Within DFT (r2SCAN), PrLuO3 [Pnma] is found to have a static permittivity of 25.5.

Within DFT (r2SCAN), Ti2MoRh [P4/mmm] is found to have a nearest neighbours (Ti–Mo) of 2.69 Å and a nearest neighbours (Ti–Rh) of 2.69 Å.

amorphous La<sub>0.8</sub>Ti<sub>0.2</sub>O<sub>x</sub> was studied in r²SCAN+rVV10 (remark: a learned potential made the glass), where its density equals 5.90 g/cm³.

Ca2TaMoO6 [P21/c] was studied in the RPA on the spins' coupling (on r²SCAN+U's orbitals), where its lead of parallel spins by the RPA equals -18 meV per magnetic atom.